G₀W₀@PBEsol gives Pt2In3 [P-3m1, No. 164] (start: PBEsol) a τe at 2 eV (G₀W₀, PBEsol starting point) of 16.3 fs, an electron IMFP at 2 eV from PBEsol-based G0W0 of 13.3 nm, a G0W0/PBEsol hot-hole lifetime at 2 eV of 17.1 fs, a hole λ_inel (2 eV, G₀W₀ on PBEsol) of 7.5 nm and an electron IMFP at 5 eV from PBEsol-based G0W0 of 3.1 nm.